Calculated properties

- hexagonal Nb2CN in P-6m2, hexagonal, chlorine-on-carbon substitution (Cl_C), 1/8 substitution: PBEsol energy of substitution 2.59 eV
- rhombohedral antimony telluride, cobalt-on-antimony substitution (Co_Sb), 1/14 substitution: r2SCAN+rVV10 energy of substitution 0.88 eV
- tetragonal La5GaTe8 in I-4, tetragonal, calcium-on-lanthanum substitution (Ca_La) (site 2 of 2), 1/10 substitution: PBEsol energy of substitution 1.21 eV
- trigonal ZrNb3CN3 in P3m1, trigonal, phosphorus-on-nitrogen substitution (P_N) (site 1 of 3), 1/12 substitution: MACE-MPA-0 (machine-learned potential) energy of substitution 2.05 eV
- monoclinic ordered ZrS1.5Te0.5 in C2/m, monoclinic, arsenic-on-sulfur substitution (As_S) (site 2 of 3), 1/18 substitution: PET-OMat-S+D3(BJ) (machine-learned potential) energy of substitution 2.26 eV
- trigonal Ga5AlN3As3 in P3m1, trigonal, silicon-on-gallium substitution (Si_Ga) (site 5 of 5), 1/15 substitution: SOGGA11 energy of substitution -0.09 eV
- monoclinic Ru6Al5P in C2/m, monoclinic, gallium-on-aluminum substitution (Ga_Al) (site 2 of 3), 1/10 substitution: PET-OMat-S (machine-learned potential) energy of substitution 0.85 eV
- cubic HfAu2In in Fm-3m, cubic, magnesium-on-indium substitution (Mg_In), 1/8 substitution: PBEsol (remark: doubtful) energy of substitution -1.02 eV
- orthorhombic MgGeN2 in Pna21, As substituting for N (site 2 of 2), 1 in 16: rMS-RPBEl energy of substitution 2.34 eV
- trigonal Pd2BiTe3 in P-3m1, trigonal, selenium-on-tellurium substitution (Se_Te), 1/18 substitution: r2SCAN+SOC (remark: doubtful: it includes the strain energy of another functional's geometry) energy of substitution 0.06 eV
- Sc4Te4Se in C2/m, P substituting for Te (5-fold site), 1 in 12: HSE06 energy of substitution -0.36 eV
- trigonal palladium silicide in P31m, trigonal, arsenic-on-palladium substitution (As_Pd) (4-fold site), 1/18 substitution: r2SCAN+SOC energy of substitution 3.31 eV
- Sc2RuAgC in P4/mmm, N substituting for C, 1 in 6: HSE06 energy of substitution -1.76 eV
- AlB2-type zirconium diboride, aluminum-on-boron substitution (Al_B), 1/16 substitution: HSE06 energy of substitution 3.41 eV
- tetragonal CaRh2Ge2 in I4/mmm, tetragonal, hafnium-on-calcium substitution (Hf_Ca), 1/5 substitution: r2SCAN+SOC (remark: doubtful: it includes the strain energy of another functional's geometry) energy of substitution 1.60 eV
- trigonal TiMo3Si2C6 in P3m1, trigonal, nitrogen-on-carbon substitution (N_C) (site 5 of 6), 1/24 substitution: r2SCAN (remark: doubtful: the cells may differ in a second way, such as a distortion that only some of them made, so their differences needn't come from the stated change) energy of substitution -1.36 eV
- rock salt titanium carbide in Fm-3m, cubic, silver-on-titanium substitution (Ag_Ti), 1/16 substitution: r2SCAN+D3(BJ) energy of substitution 7.62 eV
- T′-La2CuO4 in I4/mmm, Se substituting for O (4-fold site), 1 in 20: HSE06 energy of substitution 5.65 eV
- tetragonal ruthenium dioxide in P42/mnm, tetragonal, sulfur-on-oxygen substitution (S_O), 1/16 substitution: r2SCAN+D3(BJ)-ATM (remark: doubtful: it includes the strain energy of another functional's geometry) energy of substitution 2.49 eV
- spinel zinc gallate in Fd-3m, cubic, arsenic-on-gallium substitution (As_Ga), 1/8 substitution: r2SCAN+D3(BJ) energy of substitution 4.23 eV
- tetragonal NbPd5Zn in P4/mmm, tetragonal, lithium-on-zinc substitution (Li_Zn), 1/4 substitution: PET-OMat-S (machine-learned potential) energy of substitution 0.50 eV
- monoclinic barium indate in C2/c, monoclinic, germanium-on-indium substitution (Ge_In), 1/8 substitution: HSE06 energy of substitution 0.02 eV
- rock salt scandium monosulfide in Fm-3m, cubic, cobalt-on-scandium substitution (Co_Sc), 1/16 substitution: PET-OMat-S (machine-learned potential) energy of substitution 2.19 eV
- triclinic Sn3Ge2Si2 in P1, triclinic, arsenic-on-silicon substitution (As_Si) (next to 3 Ge and 1 Si), 1/8 substitution: PET-OMAD-S (machine-learned potential) energy of substitution 0.25 eV